η-Ta2N3 in Pnma
functional: HSE06 with spin–orbit coupling
undoped electrical conductivity over relaxation time along the a axis at 300 K: 110 ×10¹⁸ per Ω m s
undoped electrical conductivity over relaxation time along the a axis at 600 K: 110 ×10¹⁸ per Ω m s
undoped electrical conductivity over relaxation time along the a axis at 900 K: 110 ×10¹⁸ per Ω m s
σbb/τ at zero doping and T = 300 K: 340 ×10¹⁸ per Ω m s
σbb/τ at zero doping and T = 600 K: 340 ×10¹⁸ per Ω m s
σbb/τ at zero doping and T = 900 K: 330 ×10¹⁸ per Ω m s

BiS2 in C2/m
functional: HSE06 with spin–orbit coupling
undoped electrical conductivity over relaxation time along the best-conducting direction at 600 K: 7.6e-05 ×10¹⁸ per Ω m s
undoped electrical conductivity over relaxation time along the best-conducting direction at 900 K: 0.0080 ×10¹⁸ per Ω m s
electrical conductivity divided by relaxation time (undoped, second-best conducting axis, 600 K): 4.9e-05 ×10¹⁸ per Ω m s
electrical conductivity divided by relaxation time (undoped, second-best conducting axis, 900 K): 0.0057 ×10¹⁸ per Ω m s
undoped electrical conductivity over relaxation time along the third principal axis at 600 K: 1.3e-05 ×10¹⁸ per Ω m s
undoped electrical conductivity over relaxation time along the third principal axis at 900 K: 0.0014 ×10¹⁸ per Ω m s